DFT results

Crystal	Space group	Theory	Result
Nb4Sn2CN	No. 164	DFT-r2SCAN	electric field gradient V_zz at Sn -25.3 ×10²¹ V/m²; EFG asymmetry (Sn) 0.00; electric field gradient V_zz at C 0.10 ×10²¹ V/m²; EFG asymmetry (C) 0.00; electric field gradient V_zz at N -0.02 ×10²¹ V/m²
Ba2ThO4	No. 55	DFT-r2SCAN	electric field gradient V_zz at Ba -11.2 ×10²¹ V/m²; EFG asymmetry (Ba) 0.17; magnitude of C_Q(Ba) 63.6 MHz; max. NQR freq. (Ba) 32.0 MHz; electric field gradient V_zz at Th 52.4 ×10²¹ V/m²; EFG asymmetry (Th) 0.05
CoPdSb	P4/nmm	DFT-r2SCAN	electric field gradient V_zz at Co -1.42 ×10²¹ V/m²; EFG asymmetry (Co) 0.00; magnitude of C_Q(Co) 14.4 MHz; max. NQR freq. (Co) 3.09 MHz; electric field gradient V_zz at Pd -4.33 ×10²¹ V/m²; EFG asymmetry (Pd) 0.00
ZrPd6Au5	No. 65	DFT-r2SCAN	electric field gradient V_zz at Zr -1.43 ×10²¹ V/m²; magnitude of C_Q(Zr) 6.09 MHz; max. NQR freq. (Zr) 1.82 MHz
C8H14CdCl2N6O2	P-1	r²SCAN+rVV10	electric field gradient V_zz at Cd -6.31 ×10²¹ V/m²; EFG asymmetry (Cd) 0.38
LaMgAg2Au4	R-3m	DFT-r2SCAN	electric field gradient V_zz at La -1.84 ×10²¹ V/m²; EFG asymmetry (La) 0.00; magnitude of C_Q(La) 9.18 MHz; max. NQR freq. (La) 1.97 MHz; electric field gradient V_zz at Mg -0.19 ×10²¹ V/m²; EFG asymmetry (Mg) 0.00
AgTaO3	No. 167	DFT-r2SCAN	electric field gradient V_zz at O -1.27 ×10²¹ V/m²; EFG asymmetry (O) 0.86; magnitude of C_Q(O) 0.789 MHz; max. NQR freq. (O) 0.214 MHz
Ba(BF4)2	No. 166	DFT-r2SCAN	electric field gradient V_zz at Ba -5.32 ×10²¹ V/m²; EFG asymmetry (Ba) 0.00; magnitude of C_Q(Ba) 30.3 MHz; max. NQR freq. (Ba) 15.2 MHz; electric field gradient V_zz at B -0.163 ×10²¹ V/m²; EFG asymmetry (B) 0.00
RaSrAmSbO6	P-1	DFT-r2SCAN	electric field gradient V_zz at Ra -8.90 ×10²¹ V/m²; EFG asymmetry (Ra) 0.92; electric field gradient V_zz at Sr -5.13 ×10²¹ V/m²; EFG asymmetry (Sr) 0.41; magnitude of C_Q(Sr) 37.9 MHz; max. NQR freq. (Sr) 6.22 MHz
SrAl2Cl8	No. 13	r²SCAN+rVV10	electric field gradient V_zz at Sr -1.09 ×10²¹ V/m²; EFG asymmetry (Sr) 0.55; magnitude of C_Q(Sr) 8.05 MHz; max. NQR freq. (Sr) 1.31 MHz; electric field gradient V_zz at Al -0.56 ×10²¹ V/m²; EFG asymmetry (Al) 0.41
Cs2AgVBr6	No. 225	r²SCAN+U+rVV10	electric field gradient V_zz at V 6.97 ×10²¹ V/m²; EFG asymmetry (V) 0.00; magnitude of C_Q(V) 8.76 MHz; max. NQR freq. (V) 1.88 MHz; electric field gradient V_zz at Br 26.7 ×10²¹ V/m²; EFG asymmetry (Br) 0.15
Eu2RhSbO7	No. 74	DFT-r2SCAN	electric field gradient V_zz at Rh 6.17 ×10²¹ V/m²; EFG asymmetry (Rh) 0.26; electric field gradient V_zz at Sb 10.1 ×10²¹ V/m²; EFG asymmetry (Sb) 0.36; magnitude of C_Q(Sb) 132 MHz; max. NQR freq. (Sb) 38.8 MHz
K3Sn(CO3)(PO4)	No. 11	DFT-r2SCAN	electric field gradient V_zz at Sn -23.5 ×10²¹ V/m²; EFG asymmetry (Sn) 0.08; electric field gradient V_zz at C 2.92 ×10²¹ V/m²; EFG asymmetry (C) 0.38; electric field gradient V_zz at P -2.28 ×10²¹ V/m²; EFG asymmetry (P) 0.71
SrRh2Si9	No. 15	DFT-r2SCAN	electric field gradient V_zz at Sr 0.24 ×10²¹ V/m²; EFG asymmetry (Sr) 0.74; magnitude of C_Q(Sr) 1.75 MHz; max. NQR freq. (Sr) 0.279 MHz
Sr4Ca3Sn3N2	Cmmm	DFT-r2SCAN	electric field gradient V_zz at N 1.74 ×10²¹ V/m²; EFG asymmetry (N) 0.33; magnitude of C_Q(N) 0.858 MHz; max. NQR freq. (N) 0.715 MHz
C2H9GeNO	No. 62	r²SCAN+rVV10	electric field gradient V_zz at N -14.1 ×10²¹ V/m²; EFG asymmetry (N) 0.71; magnitude of C_Q(N) 6.99 MHz; max. NQR freq. (N) 6.49 MHz; electric field gradient V_zz at Ge 19.4 ×10²¹ V/m²; EFG asymmetry (Ge) 0.06